Calculated properties

Crystal; Space group; Case; Functional; Result
monoclinic BaV2F8; C2/m, #12; -; r2SCAN+U; "average Ba Bader charge 1.75 e; average V Bader charge 2.13 e; average F Bader charge -0.75 e"
trigonal Ru3Ag2Ni7; P3m1, #156; -; SevenNet-0 (machine-learned potential); formation enthalpy 0.17 eV/atom
Cu2Au8Sn; Cmmm; -; r2SCAN meta-GGA; "n(Sn 5p) per atom summed over filled states 2.9; Sn 5p-band center vs. E_F (occupied states) -4.57 eV"
orthorhombic SrLa2ThN4; Fmm2, #42; -; r2SCAN meta-GGA; "electric field gradient V_zz at Sr 8.94 ×10²¹ V/m²; electric field gradient asymmetry η at the strontium nucleus 0.20; Sr quadrupolar coupling constant C_Q (absolute value) 65.9 MHz; highest Sr NQR frequency 10.9 MHz; electric field gradient V_zz at La -2.59 ×10²¹ V/m²; electric field gradient asymmetry η at the lanthanum nucleus 0.79"
triclinic FeTe6O13; P-1, #2; -; HSE06 hybrid DFT; max. abs. magnetic moment per Fe atom (within atomic spheres) 3.49 μB
orthorhombic Cu4SiO6; C222, #21; -; r2SCAN+U; formation enthalpy -1.38 eV/atom
MgSi2O5; Cmcm; -; MACE-MPA-0 (machine-learned potential); "shear modulus (VRH average) 81.79 GPa; Young's modulus (Voigt–Reuss–Hill average) 208.8 GPa; Poisson's ratio (Voigt–Reuss–Hill average) 0.276; speed of sound (longitudinal, polycrystalline) 8.831 km s⁻¹; polycrystalline transverse sound velocity 4.910 km s⁻¹; Debye temperature derived from elastic moduli 760.3 K"
MgAu2Al; P63/mmc; -; r2SCAN meta-GGA; "electric field gradient V_zz at Mg -0.54 ×10²¹ V/m²; electric field gradient asymmetry η at the magnesium nucleus 0.00; Mg quadrupolar coupling constant C_Q (absolute value) 2.62 MHz; highest Mg NQR frequency 0.785 MHz; electric field gradient V_zz at Al 4.57 ×10²¹ V/m²; electric field gradient asymmetry η at the aluminum nucleus 0.00"
orthorhombic AcAg2BS4; I222, #23; -2.4% uniaxial strain along [100]; r2SCAN meta-GGA; average volume per atom 20.0 Å³ per atom
trigonal CoAl; P3m1, #156; (11-20) face, 6.7 Å film; HSE03; "D(E) averaged from about 0.2 eV below to about 0.2 eV above E_F 0.263 states/eV per atom; DOS spin polarization near E_F 11.58 %; maximum local spin moment 2.108 μB"
Sn3PtS4Se4; P3m1; -; rVV10; lowest ω_opt(Γ) (< 0 if imaginary) 62.18 cm^-1
tetragonal CaZnAl3; I4mm, #107; -; r2SCAN meta-GGA; "volume-normalised absorption cross-section of a small spherical particle in water over 400–700 nm 9.0 μm²/μm³; volume-normalised absorption cross-section of a small spherical particle in water over 700–1350 nm 4.9 μm²/μm³"